{"formula": "Y2Cu2O5", "sg": "Pna2_1, no. 33", "xc": "r2SCAN+U", "volume of the unit cell (36 atoms) [Å³]": 472.0}
{"formula": "Zr4AsS5", "sg": "C2/m, no. 12", "xc": "SevenNet-0 (machine-learned potential)", "volume of the unit cell [Å³]": 440.5, "number of formula units Z": 2, "volume per atom [Å³]": 22.03}
{"formula": "Cs3As7", "sg": "R3, no. 146", "xc": "r2SCAN+rVV10", "volume of the unit cell (hexagonal axes, Z = 3) [Å³]": 1171}
{"formula": "LaMnTeO6", "sg": "C2/c", "xc": "r2SCAN+U", "volume of the unit cell (Z = 4) [Å³]": 490.0}
{"formula": "Y3Cu2", "sg": "Cmmm", "xc": "PET-OMAD-S (machine-learned potential)", "volume of the unit cell [Å³]": 230.8, "number of atoms in the cell": 10}
{"formula": "YMg2Zn2", "sg": "I4/mmm, no. 139", "xc": "r2SCAN", "volume of the unit cell (10 atoms) [Å³]": 209.4, "volume per atom [Å³]": 20.94}
{"formula": "δ-TiCu", "sg": "P4/mmm, no. 123", "xc": "r2SCAN", "volume of the unit cell [Å³]": 28.04, "number of formula units Z": 1}
{"formula": "CoCu2In2", "sg": "P3m1, no. 156", "xc": "PET-OMat-S (machine-learned potential)", "volume of the unit cell [Å³]": 83.08, "number of atoms in the cell": 5}
{"formula": "Co2Cr3MnC4", "sg": "Cmcm", "xc": "PBE", "volume of the unit cell (40 atoms) [Å³]": 350.4}
{"formula": "Sr2MgAlN3", "sg": "P2_1/c, no. 14", "xc": "r2SCAN", "volume of the unit cell (28 atoms) [Å³]": 416.6}
{"formula": "SrPtH", "sg": "P6_3/mmc, no. 194", "xc": "r2SCAN+rVV10", "volume of the unit cell [Å³]": 111.4, "number of atoms in the cell": 6}
{"formula": "KGaTe2", "sg": "I-42d, no. 122", "xc": "B1WC", "volume of the unit cell (16 atoms) [Å³]": 560.8}
{"formula": "Ti2TaWN2", "sg": "P4mm, no. 99", "xc": "PET-MAD-S 1.6 (machine-learned potential)", "volume of the unit cell [Å³]": 73.44, "number of formula units Z": 1, "volume per atom [Å³]": 12.24}
{"formula": "cubic perovskite KMnF3", "sg": "Pm-3m, no. 221", "xc": "vdW-DF2", "volume of the unit cell [Å³]": 78.05, "number of formula units Z": 1, "volume per atom [Å³]": 15.61}
{"formula": "Cs2NaTcCl6", "sg": "Fm-3m, no. 225", "xc": "r2SCAN", "volume of the unit cell (40 atoms) [Å³]": 1118}
{"formula": "SnGe2", "sg": "P-3m1, no. 164", "xc": "BEEF-vdW", "volume of the unit cell [Å³]": 171.8, "number of formula units Z": 2}